Computed values

| Formula | Space group | System | Functional | Remark | Result |
|---|---|---|---|---|---|
| β-lithium orthophosphate | - | - | DFT-r2SCAN | - | mean Bader charge (Li) 0.90 e; mean Bader charge (P) 3.87 e; mean Bader charge (O) -1.64 e |
| Ba6In2NF | Fm-3m | - | r2SCAN+rVV10 | - | interband ε2 (0.5 eV) 28; interband ε2 (0.75 eV) 11; interband ε2 (1 eV) 9.5; interband ε2 (1.25 eV) 9.5; interband ε2 (1.5 eV) 10; interband ε2 (2 eV) 9.3 |
| CaYPt4Si4 | P4mm | - | DFT-r2SCAN | - | resistivity times mean free path along worst axis 58.8 ×10⁻¹⁶ Ω m² |
| Fm-3m MgO(100) on R-3 BaSnF6(11-20) | - | - | r2SCAN+rVV10 with HSE06 band edges | - | valence offset (film less substrate) 4.97 eV; conduction offset (film less substrate) 3.91 eV |
| MoSi2/Si(110), with Ir segregation | - | - | r2SCAN with HSE06 band edges | this method failed its lab check | electron barrier 0.73 eV; hole barrier 0.39 eV |
| Sr5P3F | P6_3/mcm | valence-band holes | HSE06 with spin–orbit coupling | - | Seebeck coefficient at 600 K (doping 1e+18 per cm³) 418 μV/K; Seebeck coefficient at 600 K (doping 1e+19 per cm³) 227 μV/K; Seebeck coefficient at 600 K (doping 1e+20 per cm³) 82 μV/K |
| BeCdSn2SbAs3 | Cm | -3.6% biaxial strain parallel to (001), zero out-of-plane strain | DFT-PBEsol | - | lowest optical phonon at the zone centre (negative if imaginary) 39.07 cm⁻¹ |
| CsKI2O6 | Pm | - | HSE06+BSE | - | binding energy of the lowest direct exciton 0.735 eV; energy of the lowest bright exciton 3.475 eV; refractive index at 589 nm with excitons 1.939 |